Crystal	Symmetry	Method	Remark	Result
monoclinic SbAsF₈	#11	r2SCAN+D4	-	unit cell volume 288.2 Å³; number of atoms in the cell 20; volume per atom 14.41 Å³
Y2Zr2O7	P-1	r²SCAN	-	unit cell volume (Z = 1) 144.5 Å³
rhombohedral InAl	#166	PET-OMat-S (machine-learned potential)	doubtful: it relaxed to a cell whose proportions differ from the given one's by over 8%	cell volume V (hexagonal axes) 132.8 Å³; number of atoms in the cell 6
Ca4ClF3At4	I-42m	r2SCAN+D3(BJ)	-	conventional cell volume (Z = 2) 652.6 Å³
tetragonal Ir₅Co₃	#123	SevenNet-l3i5 (machine-learned potential)	-	unit cell volume 105.5 Å³; number of atoms in the cell 8
orthorhombic Y₄AlSe₃	#65	r2SCAN+rVV10	-	volume of the unit cell 394.2 Å³; number of formula units Z 2
cubic Cu₃AgBr₄	#215	GFN1-xTB (tight binding)	-	unit cell volume 208.7 Å³; number of atoms in the cell 8
hexagonal KPt₆PbB₂	#191	r²SCAN	-	unit-cell volume 157.4 Å³; number of atoms in the cell 10
rhombohedral Cs₃AuS₂	#167	r2SCAN+rVV10	-	cell volume (hexagonal axes, 36 atoms) 1414 Å³
hexagonal LuAuGe	#186	LDA	-	conventional cell volume 113.7 Å³; number of atoms in the cell 6
hexagonal HfNbC₂	#187	r²SCAN	-	unit-cell volume (4 atoms) 55.56 Å³; volume per atom 13.89 Å³
orthorhombic Sc₂Ni₅RhB₄	#65	GGA-PBEsol	-	unit cell volume 254.0 Å³; number of atoms in the cell 24; volume per atom 10.58 Å³
orthorhombic SnO₂ (tin dioxide)	#61	HSE	-	unit-cell volume 301.4 Å³; number of formula units Z 8
Ca2ZnO3	P-3m1	GGA-PBEsol	-	volume of the unit cell 72.54 Å³; number of formula units Z 1
cubic LaAuSn	#216	PET-MAD-S 1.6 (machine-learned potential)	-	volume of the unit cell (12 atoms) 338.4 Å³
TiO2	P3121	LDA+U	-	conventional cell volume (9 atoms) 181.6 Å³; volume per atom 20.17 Å³